The 121Sb Mössbauer parameters of RuSnSb6 (#12) was studied in r2SCAN+rVV10, where its mean IS (vs. InSb) equals -1.17 mm/s.